Calculated properties

## CaMo2O4 (space group I41/amd, tetragonal)
SCAN+rVV10 results
total spin moment: 0.00 μB per formula unit

## Cs2CdI2Cl2 (space group I4/mmm, tetragonal)
HSEsol results
total spin moment: 0.00 μB per formula unit

## silica (space group C2/m, monoclinic)
DFT (r2SCAN) results
total spin moment: 0.00 μB per formula unit

## Hg2Zn3(CN)4Cl2 (space group Cm, monoclinic)
r2SCAN+rVV10 results
total spin moment: 0.00 μB per formula unit

## Cs2Ce2CrSe6 (space group C2/m, monoclinic)
r2SCAN+rVV10 results
total spin moment: 4.00 μB per formula unit

## BaNi2Ge (space group P63/mmc, hexagonal)
DFT (r2SCAN) results
total spin moment: 0.00 μB per formula unit

## GeMo31O47N (space group P1)
r2SCAN+U results
total spin moment: 3.00 μB per formula unit

## Ti3Rh2In3 (space group P-62m, hexagonal)
DFT (r2SCAN) results
total spin moment: 0.00 μB per formula unit

## CsMo2O2(PO4)(P2O7) (space group P2/c, monoclinic)
r2SCAN+U results
total spin moment: 0.00 μB per formula unit

## Rb3La2Ir2O12 (space group P-4m2, tetragonal)
DFT (r2SCAN) results
total spin moment: 0.00 μB per formula unit

## Na2ReO3 (space group C2/m)
DFT (r2SCAN) results
total spin moment: 0.00 μB per formula unit

## Fe5Co3 (space group Im-3m, cubic)
DFT-LDA results
total spin moment: 18.48 μB per formula unit

## AgIn15Sn16O56 (space group R-3m)
DFT (r2SCAN) results
total spin moment: 0.00 μB per formula unit

## V3Mn3C4 (space group C2/m, monoclinic)
DFT (r2SCAN) results
total spin moment: 0.00 μB per formula unit

## RbLiTiF6 (space group P312, trigonal)
DFT (r2SCAN) results
total spin moment: 0.00 μB per formula unit

## ZnMnTe2 (space group P-4m2, tetragonal)
DFT (r2SCAN) results
total spin moment: 0.00 μB per formula unit

## TiCo4Ni (space group F-43m, cubic)
DFT (r2SCAN) results
remark: doubtful; another spin order may be lower
total spin moment: 6.28 μB per formula unit

## CaMnGeO4 (space group Pnma)
r2SCAN+U results
total spin moment: 0.00 μB per formula unit

## GaCrS3 (space group Pnma, orthorhombic)
DFT (r2SCAN) results
total spin moment: 0.00 μB per formula unit

## MoClI3 (space group P63mc, hexagonal)
B1WC results
remark: another spin order may be lower
total spin moment: 2.0 μB per formula unit

## wolframite-type nickel tungstate
BEEF-vdW results
remark: in its own antiferromagnetic order
total spin moment: 0.00 μB per formula unit

## MgFe4Sn6 (space group I-42m)
optB88-vdW results
remark: other calculations of this phase find no net moment
total spin moment: 6.57 μB per formula unit

## zinc cyanamide (space group C2/c, monoclinic)
DFT (r2SCAN) results
total spin moment: 0.00 μB per formula unit

## NiBeSi (space group Cmce, orthorhombic)
DFT (r2SCAN) results
total spin moment: 0.00 μB per formula unit